Computed values

Calculations on trigonal ZnGaAlF₆ in P312, trigonal with r²SCAN yield an electrons per atom (filled shells, Al 3p) of 0.5, a band centre from the valence band top (filled shells, Al 3p) of -5.13 eV, an electrons per atom (filled shells, F 2p) of 5.7 and a band centre from the valence band top (filled shells, F 2p) of -4.11 eV. Calculations on LaFeSi3 in I4mm with mBEEF yield a density of states within about 0.2 eV of the Fermi level of 0.444 states/eV per atom. With r²SCAN, we obtain for N on O's site next to Zn on In's site in bixbyite In2O3 in Ia-3 (remark: at or just beyond a band edge in HSE06) a transition level above valence band (-1/-2) of 2.10 eV. Calculations on glassy hafnium silicon zirconium oxide (Hf₀.₇₁Si₀.₂₄Zr₀.₀₅O₂) with r2SCAN+rVV10 (remark: a learned potential made the glass) yield a density of 7.478 g/cm³, a Young's modulus of 123 GPa, a mean coordination of the cations of 5.79, a mean bond length of 2.029 Å and a formation energy of -3.52 eV/atom. Calculations on triclinic Mg₂In₆Sn in P1̄, triclinic with r²SCAN yield an energy of formation of 0.0 eV/atom. Calculations on Ba2HfTiO6 in P4mm (at 600 K) with r²SCAN yield a lattice thermal conductivity within one 100 nm grain (a) of 2.9 W/(m K), a lattice thermal conductivity within one 100 nm grain (b) of 2.9 W/(m K) and a lattice thermal conductivity within one 100 nm grain (c) of 2.8 W/(m K). Calculations on D03 Fe₃Ga with r²SCAN yield a highest mode slope of 3.0 cm-1/GPa, a highest mode Gruneisen parameter of 1.60, a least Gruneisen parameter of modes from 50 cm-1 of 1.6 and a bulk modulus of 154 GPa. Calculations on N on the O site in monoclinic AgNb(PO₄)₂ in C2/m, monoclinic (8j position, fractional coordinates 0.08, 0.26, 0.67, at the defect's most favourable allowed chemical potentials) with r2SCAN with HSE06 band edges (remark: further charges may be stable) yield a formation energy with Fermi level at valence band top (charge 0) of 3.59 eV and a formation energy with Fermi level at valence band top (charge -1) of 4.75 eV. With r2SCAN+rVV10, we obtain for monoclinic RbK₃Pa₂Se₆ in C2/m, monoclinic a largest spin moment within a sphere of 0.95 μB. Calculations on Ta3N in C2/m with r²SCAN yield an energy of formation of -0.7 eV/atom. With r2SCAN + spin-orbit coupling, we obtain for holes in orthorhombic Tl₂P₂S₆ in Immm, orthorhombic a Seebeck coefficient at 300 K (doping 1e+18 per cm³) of 665 μV/K, a Seebeck coefficient at 300 K (doping 1e+19 per cm³) of 467 μV/K, a Seebeck coefficient at 300 K (doping 1e+20 per cm³) of 270 μV/K and a Seebeck coefficient at 300 K (doping 1e+21 per cm³) of 99 μV/K. With r2SCAN+rVV10, we obtain for trigonal InGa₃Hf₆N₆Cl₆ in P3̄, trigonal a volume of 19 Å³/atom. With r2SCAN shifted to the HSE06 gap, we obtain for triclinic LiUO₂(PO₄) in P1̄, triclinic an onset of direct absorption at 1 per μm of 4.55 eV, a theoretical onset above band gap of 0.33 eV, an onset of direct absorption at 10 per μm of 4.79 eV, a direct absorption at 589 nm of 0.00 per μm and an efficiency of an ideal solar cell 0.5 μm thick by direct absorption of 0.0 %. Calculations on Hf4Ni2SbP in Pm with r²SCAN yield an electrons per atom (filled shells, Sb 5p) of 3.7, a band centre from the Fermi level (filled shells, Sb 5p) of -4.10 eV, an electrons per atom (filled shells, P 3p) of 3.8 and a band centre from the Fermi level (filled shells, P 3p) of -4.62 eV. Calculations on Pb2Mn2CrO9 in P-1 with r2SCAN+U yield a shear modulus of 34 GPa and a Young's modulus of 88 GPa. With r²SCAN, we obtain for orthorhombic Sc₂Fe₂Ga in Immm, orthorhombic a mean Bader charge (Sc) of 1.44 e, a mean Bader charge (Fe) of -1.05 e and a mean Bader charge (Ga) of -0.79 e. With r²SCAN, we obtain for monoclinic Na₃CeSn₂S₆ in C2/m, monoclinic a states at Fermi level with spin-orbit coupling of 0.45 per eV per atom. Calculations on Rh2Pd5Pt5 in C2/m with r2SCAN + spin-orbit coupling yield a bound on the energy product of 36 kJ/m³ and a spin magnetisation of 0.42 T. Calculations on hexagonal Ni₅Ir in P6̄2m, hexagonal with r²SCAN yield a mean phonon frequency (Ni) of 198 cm-1 and a mean phonon frequency (Ir) of 137 cm-1. With r²SCAN, we obtain for orthorhombic NaCdPO₄ in Pnma, orthorhombic a bulk modulus of 88 GPa. With r²SCAN, we obtain for monoclinic Ho₃Co₂Ge₄ in C2/m, monoclinic a bulk modulus of 102 GPa. With r2SCAN+rVV10, we obtain for CsAgPaS3 in Cmcm a net moment of 0.0 μB/atom. With r²SCAN, we obtain for quartz-type BPO4 in P3121 (at 600 K) a frequency below which heat is carried (50%) of 115 cm-1 and a frequency below which heat is carried (90%) of 367 cm-1. Calculations on a (101)-oriented surface of mitscherlichite (K₂CuCl₄·2H₂O) (terminated by H over Cl) with r²SCAN yield a moment within spheres of topmost atoms (Cu) of 0.67 μB. With r2SCAN+U, we obtain for tetragonal FrBa₂Cr₂F₁₁ in I4/mmm, tetragonal a mean Bader charge (Fr) of 0.97 e, a mean Bader charge (Ba) of 1.75 e, a mean Bader charge (Cr) of 2.04 e and a mean Bader charge (F) of -0.78 e. With MACE-MPA-0 (machine-learned potential), we obtain for a sheet of monoclinic TaSn₃S₈ in C2/m, monoclinic (1-layer-thick film) (remark: doubtful: it includes the strain energy of another functional's geometry) an energy of formation of -0.5 eV/atom. With r2SCAN+rVV10, we obtain for glassy S-Sb-Se-Ge (31 at.% Sb, 25 at.% Se and 11 at.% Ge, balance S) (remark: a learned potential made the glass; its conductivities tend to be high) a Cahill-Pohl minimum thermal conductivity at 300 K of 0.29 W/(m K), a Cahill-Pohl minimum thermal conductivity at high temperature of 0.29 W/(m K), a longitudinal speed of sound of 2.39 km/s and a transverse speed of sound of 1.28 km/s. With r²SCAN, we obtain for hexagonal Ti₅Sn₃Se in P6₃/mcm, hexagonal an absorption of a small sphere in water (400 to 700 nm) of 14 μm²/μm³ and an absorption of a small sphere in water (700 to 1350 nm) of 5.6 μm²/μm³. With r²SCAN, we obtain for orthorhombic Ti₃ZnB₄ in Pmmm, orthorhombic a states at the Fermi level per eV per atom of its element (Ti 3d) of 0.39, a states at the Fermi level per eV per atom of its element (Zn 3d) of 0.012 and a states at the Fermi level per eV per atom of its element (B 2p) of 0.053. With r²SCAN, we obtain for orthorhombic Pt₂RhSi in Fmmm, orthorhombic a unscreened plasma energy of free electrons of 3.40 eV, a least unscreened plasma energy over polarisations of 3.04 eV, a lowest plasmon of 18.46 eV, a sunlight absorbed by an opaque piece of 40 %, a daylight through a 10 nm film of 16 % and a width of hyperbolic range of 0.00 eV. With r2SCAN+U, we obtain for rhombohedral CsAg₂CeCl₆ in R3̄, rhombohedral an other spins edge below the valence band top of 0.81 eV and an other spins edge above the conduction band bottom of 0.83 eV. With r²SCAN, we obtain for monoclinic TiPd₈Ge₂ in C2/m, monoclinic an electrons per atom (filled shells, Ge 4p) of 2.7 and a band centre from the Fermi level (filled shells, Ge 4p) of -4.13 eV.